Compound; Method; Remark; Result
In0.125Al0.5Ga0.375Sb/In0.125Al0.875As0.375Sb0.625 heterostructure, strained to InAs (001); HSE06 + SOC; -; "electron barrier from the first layer into the second -0.098 eV; hole barrier from the first layer into the second 0.393 eV; theoretical first layer's gap 1.132 eV; theoretical second layer's gap 1.427 eV"
MgxZn1−xO (x = 0.125)/MgxZn1−xO (x = 0.3125) heterostructure, strained to GaN (0001); HSE06 + SOC; -; "electron barrier from the first layer into the second 0.251 eV; theoretical first layer's gap 2.728 eV; theoretical second layer's gap 3.141 eV"
Hg0.625Zn0.375Se0.0625Te0.9375/CdS0.375Te0.625 on CdS0.375Te0.625(110); HSE06 + SOC; -; "electron barrier from the first layer into the second 0.251 eV; hole barrier from the first layer into the second 0.593 eV; theoretical first layer's gap 0.362 eV; theoretical second layer's gap 1.206 eV"
In0.4375Ga0.5625As0.9375Sb0.0625/Hg0.0625Cd0.9375S0.8125Se0.0625Te0.125 on InP(110); HSE06 + SOC; this method failed a lab check: barrier for electrons; electron barrier from the first layer into the second 0.057 eV
AlAs1−xSbx (x = 0.1875)/Cd0.1875Mg0.8125S0.9375Te0.0625 heterostructure, strained to Ge (110); HSE06 + SOC; this method failed a lab check: barrier for electrons; electron barrier from the first layer into the second 0.014 eV
Al0.5625Ga0.4375As0.125Sb0.875/In0.625Al0.375As0.625Sb0.375 on InAs(001); HSE06 + SOC; -; "electron barrier from the first layer into the second -0.698 eV; hole barrier from the first layer into the second 0.198 eV; theoretical first layer's gap 1.287 eV; theoretical second layer's gap 0.787 eV"
InP/In0.5Ga0.5As0.9375P0.0625 heterostructure, strained to InP (001); HSE06 + SOC; -; "electron barrier from the first layer into the second -0.263 eV; hole barrier from the first layer into the second -0.424 eV; theoretical first layer's gap 1.384 eV; theoretical second layer's gap 0.698 eV"
Al0.9375Ga0.0625As0.25P0.75/AlxGa1−xP (x = 0.5625) heterostructure, strained to GaP (001); HSE06 + SOC; -; "electron barrier from the first layer into the second 0.230 eV; hole barrier from the first layer into the second 0.003 eV; theoretical first layer's gap 1.978 eV; theoretical second layer's gap 2.211 eV"
LaAlO3/CaTiO3 on CaTiO3(001); a dielectric-dependent hybrid + SOC; this method failed a lab check: barrier for electrons; electron barrier from the first layer into the second -1.580 eV
MgS0.4375Te0.5625/AlAs0.0625Sb0.9375 on InAs(110); HSE06 + SOC; this method failed a lab check: barrier for electrons; electron barrier from the first layer into the second 0.117 eV
KNbxSb1−xO3 (x = 0.75)/BaTiO3 heterostructure, strained to BaTiO3 (001); a dielectric-dependent hybrid + SOC; this method failed a lab check: barrier for electrons; electron barrier from the first layer into the second 0.364 eV
AlxGa1−xN (x = 0.4375)/AlxGa1−xN (x = 0.0625) heterostructure, strained to GaN (0001); HSE06 + SOC; -; "electron barrier from the first layer into the second -0.422 eV; theoretical first layer's gap 4.00 eV; theoretical second layer's gap 3.35 eV"
KNbO3/BiScO3 heterostructure, strained to BiScO3 (001); a dielectric-dependent hybrid + SOC; this method failed a lab check: barrier for electrons; electron barrier from the first layer into the second 1.128 eV
β-Ga2O3/β-(AlxIn1−x)2O3 (x = 0.75) heterostructure, strained to β-Al1.5In0.5O3 (010); a dielectric-dependent hybrid + SOC; -; "electron barrier from the first layer into the second 0.811 eV; theoretical first layer's gap 5.055 eV; theoretical second layer's gap 6.116 eV"
InxGa1−xAs (x = 0.25)/In0.0625Al0.9375As0.5Sb0.5 heterostructure, strained to InP (001); HSE06 + SOC; -; "electron barrier from the first layer into the second 0.848 eV; hole barrier from the first layer into the second 0.099 eV; theoretical first layer's gap 0.609 eV; theoretical second layer's gap 1.555 eV"
In0.1875Ga0.8125N/GaN on Mg0.3125Zn0.6875O(10−10); HSE06 + SOC; -; "electron barrier from the first layer into the second 0.442 eV; theoretical first layer's gap 2.483 eV; theoretical second layer's gap 3.052 eV"
In0.125Al0.125Ga0.75N/GaN on GaN(0001); HSE06 + SOC; -; "electron barrier from the first layer into the second 0.197 eV; theoretical first layer's gap 2.932 eV; theoretical second layer's gap 3.223 eV"
β-Al0.25In0.25Ga1.5O3/β-Al1.5In0.25Ga0.25O3 heterostructure, strained to β-Al0.75Ga1.25O3 (010); a dielectric-dependent hybrid + SOC; -; "electron barrier from the first layer into the second 1.02 eV; theoretical first layer's gap 5.09 eV; theoretical second layer's gap 6.35 eV"
β-Al0.75In0.5Ga0.75O3/β-Al0.5In0.25Ga1.25O3 on β-Ga2O3(001); a dielectric-dependent hybrid + SOC; -; "electron barrier from the first layer into the second 0.117 eV; theoretical first layer's gap 4.990 eV; theoretical second layer's gap 5.159 eV"
In0.375Al0.625As0.4375Sb0.5625/AlxGa1−xSb (x = 0.125) heterostructure, strained to GaSb (001); HSE06 + SOC; -; "electron barrier from the first layer into the second -0.037 eV; hole barrier from the first layer into the second -0.453 eV; theoretical first layer's gap 1.206 eV; theoretical second layer's gap 0.716 eV"
Zn0.3125Cd0.6875Te/MgSe0.25Te0.75 on CdTe(001); HSE06 + SOC; -; "electron barrier from the first layer into the second 0.663 eV; hole barrier from the first layer into the second 0.739 eV; theoretical first layer's gap 1.288 eV; theoretical second layer's gap 2.689 eV"
ZnTe/HgxMg1−xSe (x = 0.625) heterostructure, strained to ZnTe (001); HSE06 + SOC; -; "electron barrier from the first layer into the second -1.633 eV; hole barrier from the first layer into the second 0.583 eV; theoretical first layer's gap 1.989 eV; theoretical second layer's gap 0.939 eV"
In0.5Al0.5As0.375Sb0.625/AlSb heterostructure, strained to InAs (001); HSE06 + SOC; -; "electron barrier from the first layer into the second 0.377 eV; hole barrier from the first layer into the second 0.048 eV; theoretical first layer's gap 0.995 eV; theoretical second layer's gap 1.419 eV"
InAs1−xPx (x = 0.5625)/InP heterostructure, strained to InP (001); HSE06 + SOC; -; "electron barrier from the first layer into the second 0.199 eV; hole barrier from the first layer into the second 0.289 eV; theoretical first layer's gap 0.896 eV; theoretical second layer's gap 1.384 eV"
AlxGa1−xAs (x = 0.375)/ZnS1−xSex (x = 0.75) heterostructure, strained to GaAs (110); HSE06 + SOC; this method failed a lab check: barrier for electrons; electron barrier from the first layer into the second -0.344 eV
InP/InxGa1−xP (x = 0.9375) heterostructure, strained to InP (001); HSE06 + SOC; -; "electron barrier from the first layer into the second 0.00483 eV; hole barrier from the first layer into the second -0.0241 eV; theoretical first layer's gap 1.38 eV; theoretical second layer's gap 1.36 eV"
Al0.8125Ga0.1875As0.25P0.75/In0.0625Al0.9375P on In0.0625Al0.9375P(001); HSE06 + SOC; -; "electron barrier from the first layer into the second -0.109 eV; hole barrier from the first layer into the second 0.252 eV; theoretical first layer's gap 2.086 eV; theoretical second layer's gap 2.228 eV"
InxGa1−xP (x = 0.0625)/In0.0625Al0.3125Ga0.625P heterostructure, strained to GaP (001); HSE06 + SOC; -; "electron barrier from the first layer into the second -0.175 eV; hole barrier from the first layer into the second 0.181 eV; theoretical first layer's gap 2.161 eV; theoretical second layer's gap 2.166 eV"
Hg0.5Zn0.3125Mg0.1875Te/Zn0.1875Cd0.0625Mg0.75Te on CdTe(001); HSE06 + SOC; -; "electron barrier from the first layer into the second 1.077 eV; hole barrier from the first layer into the second 0.661 eV; theoretical first layer's gap 0.722 eV; theoretical second layer's gap 2.460 eV"
Hg0.125Mg0.875Se/InAs on CdS0.25Se0.75(110); HSE06 + SOC; this method failed a lab check: barrier for electrons; electron barrier from the first layer into the second -0.789 eV
β-(AlxGa1−x)2O3 (x = 0.375)/β-Al0.25In0.25Ga1.5O3 heterostructure, strained to β-Al0.25In0.25Ga1.5O3 (010); a dielectric-dependent hybrid + SOC; -; "electron barrier from the first layer into the second -0.711 eV; theoretical first layer's gap 5.647 eV; theoretical second layer's gap 4.944 eV"
ZnxCd1−xS (x = 0.9375)/Zn0.9375Mg0.0625S0.3125Se0.6875 heterostructure, strained to ZnS0.9375Te0.0625 (001); HSE06 + SOC; -; "electron barrier from the first layer into the second -0.063 eV; hole barrier from the first layer into the second -0.581 eV; theoretical first layer's gap 3.238 eV; theoretical second layer's gap 2.594 eV"